Formula	Space group	Method	Remark	Result	lab value
triclinic C₂₆H₂₈CoN₂O₁₀	P1̄, triclinic	r2SCAN+rVV10	-	E_above_hull 168 meV/atom; cohesive energy E_c 4.98 eV per atom; mass per unit volume 1.69 g/cm3	-
orthorhombic Na₃MoO₄F	Pnma, orthorhombic	r²SCAN	-	E_above_hull 15 meV/atom; cohesive energy E_c 4.73 eV per atom; mass per unit volume 3.10 g/cm3	-
tetragonal RbKSr₂Bi₂	P4mm, tetragonal	r2SCAN+rVV10	-	E_above_hull 44 meV/atom; cohesive energy E_c 2.63 eV per atom; mass per unit volume 4.32 g/cm3; formation energy per atom including spin-orbit coupling -0.826 eV per atom	-
SrEu2(AsO4)2	R-3m	r²SCAN	-	E_above_hull 52 meV/atom; cohesive energy E_c 5.14 eV per atom; mass per unit volume 6.18 g/cm3	-
triclinic C₆H₁₄MgN₈O₁₄	P1̄, triclinic	r2SCAN+rVV10	-	E_above_hull 464 meV/atom; cohesive energy E_c 4.26 eV per atom; mass per unit volume 1.84 g/cm3	-
tetragonal CuHg₂GaS₄	I4̄, tetragonal	r²SCAN	-	E_above_hull 17 meV/atom; cohesive energy E_c 2.89 eV per atom; mass per unit volume 6.26 g/cm3; formation energy per atom including spin-orbit coupling -0.466 eV per atom	-
triclinic V₄O₇F₅	P1, triclinic	r2SCAN+U	-	E_above_hull 11 meV/atom; mass per unit volume 3.45 g/cm3	-
monoclinic SrHfVO₅	C2/c, monoclinic	r2SCAN+U	-	E_above_hull 66 meV/atom; mass per unit volume 5.82 g/cm3; formation energy per atom including spin-orbit coupling -3.249 eV per atom	-
triclinic Sr₁₄Nb₆O₂₉	P1, triclinic	r²SCAN	-	E_above_hull 56 meV/atom; cohesive energy E_c 6.09 eV per atom; mass per unit volume 4.86 g/cm3	-
Ba2SrBN3	P4/mmm	r²SCAN	-	E_above_hull 11 meV/atom; cohesive energy E_c 4.81 eV per atom; mass per unit volume 4.97 g/cm3	-
monoclinic FrCOF₃	P2₁/c, monoclinic	r²SCAN	-	E_above_hull 0.0 meV/atom; mass per unit volume 4.40 g/cm3; formation energy per atom including spin-orbit coupling -2.120 eV per atom	-
orthorhombic CaAuScTe₃	Cmcm, orthorhombic	r2SCAN+rVV10	-	E_above_hull 86 meV/atom; cohesive energy E_c 4.13 eV per atom; mass per unit volume 6.76 g/cm3; formation energy per atom including spin-orbit coupling -1.162 eV per atom	-
monoclinic IrP₂	P2₁/c, monoclinic	r²SCAN	-	E_above_hull 0.0 meV/atom; cohesive energy E_c 5.46 eV per atom; mass per unit volume 9.22 g/cm3; formation energy per atom including spin-orbit coupling -0.820 eV per atom	density 9.33 g/cm³ (arsenopyrite, 298 K)
rhombohedral Na₃Sc₃SnO₈	R3̄m, rhombohedral	r²SCAN	-	E_above_hull 49 meV/atom; cohesive energy E_c 5.59 eV per atom; mass per unit volume 3.96 g/cm3; formation energy per atom including spin-orbit coupling -2.836 eV per atom	-
orthorhombic RbGdMgTe₃	Cmcm, orthorhombic	r2SCAN+rVV10	-	E_above_hull 9 meV/atom; cohesive energy E_c 3.83 eV per atom; mass per unit volume 5.04 g/cm3; formation energy per atom including spin-orbit coupling -1.416 eV per atom	-
triclinic C₅H₁₄Cl₂N₂O₃Pt	P1̄, triclinic	r2SCAN+rVV10	-	E_above_hull 286 meV/atom; cohesive energy E_c 4.02 eV per atom; mass per unit volume 2.59 g/cm3; formation energy per atom including spin-orbit coupling -0.382 eV per atom	-
monoclinic Rb₃Pu(PO₄)₂	C2/m, monoclinic	r²SCAN	-	E_above_hull 0.0 meV/atom; cohesive energy E_c 5.19 eV per atom; mass per unit volume 4.86 g/cm3; formation energy per atom including spin-orbit coupling -2.687 eV per atom	-
triclinic Sr₂WN₃	P1̄, triclinic	r²SCAN	-	E_above_hull 31 meV/atom; cohesive energy E_c 5.41 eV per atom; mass per unit volume 6.42 g/cm3; formation energy per atom including spin-orbit coupling -1.079 eV per atom	-
monoclinic C₄H₃BrN₂O	P2₁/c, monoclinic	r2SCAN+rVV10	-	E_above_hull 261 meV/atom; cohesive energy E_c 4.89 eV per atom; mass per unit volume 2.36 g/cm3	-
Rb2Er2PaS6	C2/m	r2SCAN+rVV10	4f levels left out	E_above_hull 11 meV/atom; mass per unit volume 4.81 g/cm3; net magnetisation without the 4f contribution 1 μB per formula unit; formation energy per atom including spin-orbit coupling -2.089 eV per atom	-
Ba7MnFe6F34	C2/m	r2SCAN+U	-	E_above_hull 0.0 meV/atom; mass per unit volume 4.52 g/cm3	-
triclinic C₁₄H₁₆N₂O₈Zn	P1̄, triclinic	r2SCAN+rVV10	-	E_above_hull 235 meV/atom; cohesive energy E_c 4.81 eV per atom; mass per unit volume 1.92 g/cm3	-
monoclinic Rb₂AgAu₃I₈	C2/c, monoclinic	r2SCAN+rVV10	-	E_above_hull 0.0 meV/atom; cohesive energy E_c 2.59 eV per atom; mass per unit volume 6.18 g/cm3; formation energy per atom including spin-orbit coupling -0.576 eV per atom	-
orthorhombic InTaO₄	Pbcn, orthorhombic	r²SCAN	-	E_above_hull 100 meV/atom; cohesive energy E_c 6.15 eV per atom; mass per unit volume 8.35 g/cm3; formation energy per atom including spin-orbit coupling -2.528 eV per atom	-
Ba6Rh2Se	Pnnm	r²SCAN	-	E_above_hull 73 meV/atom; cohesive energy E_c 3.48 eV per atom; mass per unit volume 4.66 g/cm3	-
CsPuHBr6	P1	r2SCAN+U	-	E_above_hull 45 meV/atom; mass per unit volume 4.08 g/cm3	-
tetragonal KNaGdTaO₅	P4/nmm, tetragonal	r²SCAN	-	E_above_hull 0.0 meV/atom; cohesive energy E_c 6.09 eV per atom; mass per unit volume 6.05 g/cm3; formation energy per atom including spin-orbit coupling -2.969 eV per atom	-
orthorhombic AgTaP₂O₆(P₂O₇)	P2₁2₁2₁, orthorhombic	r²SCAN	-	E_above_hull 0.0 meV/atom; cohesive energy E_c 5.52 eV per atom; mass per unit volume 4.01 g/cm3; formation energy per atom including spin-orbit coupling -2.289 eV per atom	-
orthorhombic CaLaCuS₃	Pnma, orthorhombic	r²SCAN	-	E_above_hull 26 meV/atom; cohesive energy E_c 5.06 eV per atom; mass per unit volume 4.41 g/cm3	-
NaBeF3	C2/c	r²SCAN	-	E_above_hull 0.0 meV/atom; cohesive energy E_c 4.83 eV per atom; mass per unit volume 2.68 g/cm3	-
langasite-type La₃Ga₅SnO₁₄	-	r²SCAN	-	E_above_hull 0.0 meV/atom; cohesive energy E_c 5.65 eV per atom; mass per unit volume 6.00 g/cm3; formation energy per atom including spin-orbit coupling -2.646 eV per atom	-
KCuHgBr4	P21/m	r2SCAN+rVV10	-	E_above_hull 39 meV/atom; cohesive energy E_c 2.55 eV per atom; mass per unit volume 5.21 g/cm3; formation energy per atom including spin-orbit coupling -0.870 eV per atom	-